First-principles data

Crystal	Symmetry	System	Functional	Result
AgZnGaTe3	Cm	Te vacancy	the study of a defect in DD-RSH-CAM (with r2SCAN+rVV10's lattice and size correction)	DD-RSH-CAM acceptor transition level of the defect relative to the valence band maximum 1.12 eV; depth of the deepest anion vacancy level from the nearest band edge (DD-RSH-CAM) 0.17 eV
silver indium sulfide (AgInS₂)	Pna2₁, no. 33	-	r2SCAN	electric field gradient Vzz at Ag 1.66 ×10²¹ V/m²; Ag quadrupolar asymmetry parameter ηQ 0.49; electric field gradient Vzz at In -0.96 ×10²¹ V/m²; In quadrupolar asymmetry parameter ηQ 0.80; absolute value of eQV_zz/h at the indium nucleus 17.9 MHz; highest ν_NQR(In) 2.83 MHz